MgCd4S5 in I-4m2 by r2SCAN -> unit cell volume 496.9 Å³, number of atoms in the cell 20
hexagonal Hf7B10N2 in P-6m2 by r2SCAN -> volume of the unit cell (Z = 2) 389.5 Å³, volume per atom 10.25 Å³
trigonal TiBr2 in P-3m1 by optB88-vdW -> conventional cell volume (3 atoms) 75.09 Å³, volume per atom 25.03 Å³
cubic Ga3AlPt4Ge4 in P-43m by r2SCAN -> volume of the conventional unit cell 211.4 Å³, number of formula units Z 1
orthorhombic Al3Au5 in Cmmm by PBEsol -> conventional cell volume (16 atoms) 259.2 Å³, volume per atom 16.20 Å³
SrAg2Si2 in I4/mmm by PBEsol -> conventional cell volume 195.3 Å³, number of atoms in the cell 10, volume per atom 19.54 Å³
cubic AlNi6Mo in Fm-3m by r2SCAN -> unit-cell volume (Z = 4) 361.0 Å³
orthorhombic CaGeN2 in P212121 by LDA -> conventional cell volume (Z = 4) 199.4 Å³
tetragonal Pb2CuAgBa in P4/nmm by PET-MAD-S 1.6 (machine-learned potential) -> volume of the unit cell 267.0 Å³, number of formula units Z 2, volume per atom 26.70 Å³
tetragonal PtFe7 in I4/mmm by SevenNet-0 (machine-learned potential) -> unit cell volume (Z = 2) 199.3 Å³
monoclinic InAlGa2Se6 in Cm by HSE06+D3 -> unit cell volume 488.7 Å³, number of atoms in the cell 20
tetragonal ZnSiBi2 in I-42d by SevenNet-0 (machine-learned potential) -> volume of the unit cell (Z = 4) 503.9 Å³